First-principles data

compound  symmetry  theory  result
LaGeNbSe5  P1, triclinic  r2SCAN+rVV10  unit cell volume 1266 Å³; number of formula units Z 6
NaTaI6  C2/m, monoclinic  rev-vdW-DF2  unit-cell volume (16 atoms) 616.0 Å³
Hg3Ga6S11  P1, triclinic  DFT (r2SCAN)  unit cell volume 465.4 Å³; number of formula units Z 1
Hg3S2Te  I-4m2, tetragonal  DFT (r2SCAN)  volume of the conventional unit cell 349.4 Å³; number of atoms in the cell 12; volume per atom 29.11 Å³
Sc2(SeO3)3  P6_3/m, hexagonal  r2SCAN+rVV10  volume of the conventional unit cell 424.5 Å³; number of atoms in the cell 28; volume per atom 15.16 Å³
Li2SnF6  P321, trigonal  DFT (r2SCAN)  unit-cell volume (27 atoms) 304.6 Å³
SrPdGa4  Cmcm, orthorhombic  hybrid DFT (HSE06)  unit cell volume (Z = 4) 474.8 Å³; volume per atom 19.78 Å³
LuInH4F2  I4/mmm  hybrid DFT (HSE06)  conventional cell volume 269.7 Å³; number of formula units Z 2
AgCuRu  P3m1, trigonal  PET-OMat-S (machine-learned potential)  unit-cell volume (Z = 1) 43.39 Å³
Mo6Cr7  R-3m, rhombohedral  SevenNet-0 (machine-learned potential)  conventional cell volume (hexagonal axes) 535.1 Å³; number of atoms in the cell 39
Hf2ZrVMn2Si4  Cm  DFT (r2SCAN)  unit cell volume (20 atoms) 304.2 Å³
Cs4HfTe4  P-43m, cubic  r2SCAN+rVV10  unit-cell volume (Z = 1) 441.1 Å³
PrCr9Cd2  R-3m, rhombohedral  DFT (PBE)  unit cell volume (hexagonal axes) 535.7 Å³; number of formula units Z 3; volume per atom 14.88 Å³
Cu2ZnGeSe4  Fmm2, orthorhombic  DFT (r2SCAN)  unit cell volume (Z = 4) 697.0 Å³
Mo2Si  P-31m, trigonal  DFT (r2SCAN)  volume of the unit cell (9 atoms) 158.8 Å³
cubic GeTe  Fm-3m, cubic  optB86b-vdW  unit cell volume 212.9 Å³; number of formula units Z 4
Cs2SnCl6  P-3m1, trigonal  DFT (PBE)  unit-cell volume 311.8 Å³; number of formula units Z 1
AlB2-type ThSi2  -  r2SCAN+D4  unit cell volume (Z = 1) 60.63 Å³
WMoS3Te  P3m1, trigonal  rev-vdW-DF2  conventional cell volume (6 atoms) 117.3 Å³
Hf2Ti3N5  Immm  PET-OMAD-S (machine-learned potential)  unit cell volume 204.2 Å³; number of formula units Z 2
YGa2N3  Cm  PET-OMAD-S (machine-learned potential)  unit-cell volume 321.6 Å³; number of formula units Z 4
LuC2  C2/m, monoclinic  hybrid DFT (HSE06)  volume of the unit cell (Z = 4) 148.7 Å³
Mg2PdAg  P4/mmm, tetragonal  MACE-MPA-0 (machine-learned potential)  unit cell volume (4 atoms) 69.49 Å³; volume per atom 17.37 Å³
Cd3ZnS3Se  Pmm2, orthorhombic  PET-OMAD-S (machine-learned potential)  conventional cell volume 192.2 Å³; number of atoms in the cell 8; volume per atom 24.02 Å³
AuPd2In  I4/mmm, tetragonal  DFT (PBEsol)  unit cell volume 130.3 Å³; number of atoms in the cell 8
Al2Si2O7  C2/c, monoclinic  DFT (r2SCAN)  unit cell volume 462.9 Å³; number of formula units Z 4; volume per atom 10.52 Å³
SbB2N3  P6_3/mcm, hexagonal  rev-vdW-DF2  conventional cell volume 129.8 Å³; number of atoms in the cell 12
ScCuO2  C2/m, monoclinic  MACE-MPA-0+D3(BJ) (machine-learned potential)  unit cell volume 102.4 Å³; number of atoms in the cell 8
Pb3ZrTi2O9  P4/mmm, tetragonal  DFT (PBEsol)  unit cell volume 192.4 Å³; number of formula units Z 1; volume per atom 12.83 Å³
LiPdRhI6  Fdd2, orthorhombic  r2SCAN+rVV10  cell volume V (Z = 8) 2294 Å³
SrAg2As2  P4/nmm, tetragonal  revPBE+D3(BJ)  volume of the conventional unit cell 212.5 Å³; number of formula units Z 2
Lu4AuCu2Ga  R-3m, rhombohedral  SOGGA  conventional cell volume (hexagonal axes, 24 atoms) 472.1 Å³